KCoAu3C6N6 [P312, #149] by r2SCAN and HSE06 → (e31,f²/ε)_max 0.44 GPa